Calculated properties

optB88-vdW gives rhombohedral VMoC2 (R-3m) a volume of the unit cell (hexagonal axes, Z = 3) of 117.0 Å³. HSE06 hybrid DFT predicts that cubic NbK3Se4 (I-43m) has a volume of the unit cell of 529.4 Å³, a number of formula units Z of 2 and a volume per atom of 33.09 Å³. r2SCAN meta-GGA gives orthorhombic Ti3GeO8 (Pmmm) a volume of the unit cell (Z = 1) of 121.8 Å³. DFT (PBEsol) gives trigonal Hf6N2O (P-31m) a volume of the unit cell (9 atoms) of 136.4 Å³ and a volume per atom of 15.16 Å³. AM05 gives rhombohedral BaSe (barium monoselenide) (R3m) a volume of the unit cell (hexagonal axes, Z = 6) of 427.3 Å³. DFT (PBEsol) predicts that tetragonal AgSO4 (silver(II) sulphate) (I-4) has a volume of the unit cell (Z = 2) of 167.3 Å³. DFT (PBE) predicts that trigonal GaNaSSe (P3m1) has a volume of the unit cell of 82.77 Å³ and a number of formula units Z of 1. OFR2 gives cubic Fe2AlSi (Fm-3m) a volume of the unit cell (16 atoms) of 170.4 Å³.